Simulation summary

We ran DFT-r2SCAN on Pd4Au5Bi (C2/m, monoclinic) and found that its unit cell volume (20 atoms) is 365.4 Å³. We ran DFT-r2SCAN on CsBa2Ta3O10 (P4/mmm, tetragonal) and found that its unit cell volume (Z = 1) is 249.8 Å³. When phenacite-type zinc orthogermanate is calculated with MS2, the conventional cell volume (hexagonal axes, Z = 18) is 1676 Å³ and the volume per atom is 13.30 Å³. When Th2CN (R-3m, rhombohedral) is calculated with r²SCAN+rVV10, the unit cell volume (hexagonal axes, 12 atoms) is 219.2 Å³. When Na2BrO(ClO2) (Pm, monoclinic) is calculated with DFT-r2SCAN, the volume of the conventional unit cell (7 atoms) is 130.5 Å³. When Rb3AsSe4 (I-43m, cubic) is calculated with BEEF-vdW, the cell volume (Z = 2) is 604.1 Å³ and the volume per atom is 37.75 Å³. We ran MACE-MPA-0 (machine-learned potential) on BaSrInGaO5 (Cm, monoclinic) and found that its unit cell volume is 570.3 Å³ and its number of atoms in the cell is 36. We ran AM05 on NbOF2 (P4/mmm, tetragonal) and found that its cell volume (Z = 1) is 63.78 Å³. When β1-SiNi3 is calculated with DFT-PBEsol, the unit-cell volume is 41.48 Å³ and the number of atoms in the cell is 4. When ZrMo2 Laves phase is calculated with MACE-MPA-0 (machine-learned potential), the volume of the conventional unit cell is 439.9 Å³, the number of formula units Z is 8 and the volume per atom is 18.33 Å³. We ran DFT-r2SCAN on Na2MnO2 (C2/c, monoclinic) and found that its unit cell volume (Z = 12) is 785.4 Å³. We ran DFT-PBEsol on YTi2N3 (I4/mmm, tetragonal) and found that its cell volume V (12 atoms) is 132.2 Å³. When Cu3O2(AsF6) (C2/m, monoclinic) is calculated with r²SCAN+rVV10, the cell volume V (24 atoms) is 328.1 Å³. We ran GFN1-xTB (tight binding) on SnGeSi (Cm, monoclinic) and found that its unit cell volume (12 atoms) is 308.6 Å³. When Ca3In (Fm-3m, cubic) is calculated with DFT-PBE, the volume of the conventional unit cell is 525.3 Å³, the number of atoms in the cell is 16 and the volume per atom is 32.83 Å³. We ran DFT-PBEsol on Mg3MnO4 (Cmmm) and found that its cell volume V (Z = 2) is 155.1 Å³.